When InZr4O2Se (space group P-6m2) is calculated with SevenNet-0 (machine-learned potential), the unit cell volume is 130.2 Å³ and the number of atoms in the cell is 8. When Mg26FeO27 (magnesium iron oxide) (space group Fm-3m) is calculated with r2SCAN meta-GGA, the unit cell volume is 2002 Å³ and the number of formula units Z is 4. When FeRu3Si4 (space group R-3m) is calculated with r2SCAN meta-GGA, the unit cell volume (hexagonal axes) is 285.6 Å³, the number of formula units Z is 3 and the volume per atom is 11.90 Å³. We ran PET-OMAD-S (machine-learned potential) on the Rb-Na-Au-Bi compound RbNaAuBi (space group Ama2) and found that its unit cell volume is 522.4 Å³, its number of atoms in the cell is 16 and its volume per atom is 32.65 Å³. When NaHg2GaS4 (sodium mercury gallium sulfide) (space group Ama2) is calculated with DFT (PBEsol), the unit cell volume (32 atoms) is 773.8 Å³. We ran r2SCAN meta-GGA on HfZrTiN2 (hafnium zirconium titanium nitride) (space group Cm) and found that its unit cell volume is 264.7 Å³ and its number of atoms in the cell is 20. When TaRhGa (space group P-62m) is calculated with r2SCAN meta-GGA, the unit cell volume is 136.8 Å³ and the number of formula units Z is 3. When As3PSe6 (space group Cm) is calculated with rev-vdW-DF2, the unit cell volume (Z = 2) is 471.5 Å³ and the volume per atom is 23.57 Å³.